- Cr$_2$GeC MAX phase (space group P6$_3$/mmc): r²SCAN+D3 (remark: in its own antiferromagnetic order) net magnetic moment μ 0.00 μ_B/atom
- Ga5Sb2 (space group R-3m): rev-vdW-DF2 net magnetic moment μ 0.00 μ_B/atom
- Rb$_6$ZnFeO$_5$ (space group Cm): r²SCAN+U net magnetic moment μ 0.00 μ_B/atom
- La5Mg4Al (space group P4/mmm): r2SCAN net magnetic moment μ 0.04 μ_B/atom
- Ba$_2$SrRuSe$_6$ (space group I4/m): optB86b-vdW net magnetic moment μ 0.05 μ_B/atom
- Tl$_8$NpSe$_6$ (space group R-3): r²SCAN+rVV10 net magnetic moment μ 0.00 μ_B/atom
- ZrSiPo (space group P4/nmm): HSE06 net magnetic moment μ 0.00 μ_B/atom
- GdZnTl (space group P6$_3$/mmc): r2SCAN net magnetic moment μ 2.50 μ_B/atom